Simulation summary

BiCdPuSb in Pmmm; r2SCAN+rVV10; unit-cell volume: 103.8 Å³; number of atoms in the cell: 4
Rh2Si in I4/mcm; r²SCAN; volume of the unit cell: 158.6 Å³; number of atoms in the cell: 12
Bi2Pd2Sr in P4/nmm; r2SCAN+rVV10; conventional cell volume (10 atoms): 251.7 Å³
cesium monoxide in Fm-3m; LDA; conventional cell volume (Z = 4): 335.2 Å³
In2Ag in R-3m; HSE06; unit cell volume (hexagonal axes): 209.5 Å³; number of formula units Z: 3; volume per atom: 23.28 Å³
SrBa2O3 in Cmcm; TM; unit cell volume: 460.9 Å³; number of formula units Z: 4
Zn2AgSc in F-43m; r²SCAN; volume of the conventional unit cell (Z = 4): 265.2 Å³
Sc4TeSe5 in C2; GGA-PBEsol; conventional cell volume: 487.9 Å³; number of formula units Z: 2; volume per atom: 24.40 Å³